DFT results

r2SCAN run on Al₂MgY in P4/mmm finished: principal component of the electric field gradient at the aluminum site = 2.12 ×10²¹ V/m², EFG asymmetry (Al) = 0.77, Al NQCC (absolute value) = 7.51 MHz, highest NQR transition frequency for Al = 2.06 MHz
r2SCAN run on Ti5Si in Cmmm finished: principal component of the electric field gradient at the silicon site = -0.62 ×10²¹ V/m², EFG asymmetry (Si) = 0.32
r²SCAN+rVV10 run on C10H10N4O6Zn in P21/c finished: principal component of the electric field gradient at the zinc site = -6.13 ×10²¹ V/m², EFG asymmetry (Zn) = 0.41, Zn NQCC (absolute value) = 18.1 MHz, highest NQR transition frequency for Zn = 5.26 MHz
r²SCAN+rVV10 run on HgAgRbBr₅ in C2/c finished: principal component of the electric field gradient at the rubidium site = -2.93 ×10²¹ V/m², EFG asymmetry (Rb) = 0.89, Rb NQCC (absolute value) = 9.47 MHz, highest NQR transition frequency for Rb = 5.32 MHz
r2SCAN run on ZnCuPd₂ in P4/mmm finished: principal component of the electric field gradient at the palladium site = 2.44 ×10²¹ V/m², EFG asymmetry (Pd) = 0.90, Pd NQCC (absolute value) = 39.0 MHz, highest NQR transition frequency for Pd = 10.5 MHz, principal component of the electric field gradient at the copper site = -0.50 ×10²¹ V/m², EFG asymmetry (Cu) = 0.00
r2SCAN run on ZnPdLa₄ in P4/mcc finished: principal component of the electric field gradient at the palladium site = -3.70 ×10²¹ V/m², EFG asymmetry (Pd) = 0.00, Pd NQCC (absolute value) = 59.0 MHz, highest NQR transition frequency for Pd = 17.7 MHz
r2SCAN run on Ba2Sr3Zn7 in P-62m finished: principal component of the electric field gradient at the barium site = 5.49 ×10²¹ V/m², EFG asymmetry (Ba) = 0.00, Ba NQCC (absolute value) = 31.3 MHz, highest NQR transition frequency for Ba = 15.7 MHz, principal component of the electric field gradient at the strontium site = -4.03 ×10²¹ V/m², EFG asymmetry (Sr) = 0.63
r2SCAN run on Mn₂Cr₃V₃ in Pmmm finished: principal component of the electric field gradient at the manganese site = 1.65 ×10²¹ V/m², EFG asymmetry (Mn) = 0.47, Mn NQCC (absolute value) = 13.2 MHz, highest NQR transition frequency for Mn = 3.81 MHz
r2SCAN run on Ru₃W in Imm2 finished: principal component of the electric field gradient at the tungsten site = 6.71 ×10²¹ V/m², EFG asymmetry (W) = 0.92
r²SCAN+rVV10 run on Cd2NpI8 in C2/m finished: principal component of the electric field gradient at the cadmium site = -8.37 ×10²¹ V/m², EFG asymmetry (Cd) = 0.33
r2SCAN run on ZnRuNiGe in Pmmm finished: principal component of the electric field gradient at the germanium site = -7.85 ×10²¹ V/m², EFG asymmetry (Ge) = 0.55, Ge NQCC (absolute value) = 37.2 MHz, highest NQR transition frequency for Ge = 6.05 MHz
r2SCAN run on NaAc(CN2)2 in I422 finished: principal component of the electric field gradient at the carbon site = -4.28 ×10²¹ V/m², EFG asymmetry (C) = 0.01, principal component of the electric field gradient at the nitrogen site = 0.87 ×10²¹ V/m², EFG asymmetry (N) = 0.64, N NQCC (absolute value) = 0.428 MHz, highest NQR transition frequency for N = 0.389 MHz